{"compound": "HfNiGa", "space_group": "P-62c", "method": "r²SCAN", "unit cell volume (18 atoms) [Å³]": 272.9}
{"compound": "rhombohedral Ba2AuO2Cl", "space_group": "R-3m", "method": "r²SCAN+rVV10", "unit cell volume (hexagonal axes, Z = 3) [Å³]": 459.2}
{"compound": "In3AsSe3", "space_group": "Pm", "method": "r²SCAN+rVV10", "unit cell volume (7 atoms) [Å³]": 204.0}
{"compound": "W5Mo2N7", "space_group": "P-6m2", "method": "SevenNet-0 (machine-learned potential)", "unit cell volume [Å³]": 145.5, "number of formula units Z": 1}